{"compound": "InGaY₂N₄ (indium gallium yttrium nitride)", "space_group": "P-42m, No. 111", "method": "DFT (PBE)", "unit cell volume [Å³]": 128.3, "number of formula units Z": 1, "volume per atom [Å³]": 16.04}
{"compound": "ordered ZnSe₀.₇₅Te₀.₂₅", "space_group": "P3m1, No. 156", "method": "SevenNet-l3i5 (machine-learned potential)", "cell volume (8 atoms) [Å³]": 201.6, "volume per atom [Å³]": 25.20}
{"compound": "α-PbO", "space_group": "P4/nmm, No. 129", "method": "DFT-LDA", "unit cell volume [Å³]": 75.96, "number of atoms in the cell": 4, "volume per atom [Å³]": 18.99}
{"compound": "intermetallic V₇Mo₂", "space_group": "C2/m, No. 12", "method": "r2SCAN meta-GGA", "cell volume V [Å³]": 247.6, "number of formula units Z": 2}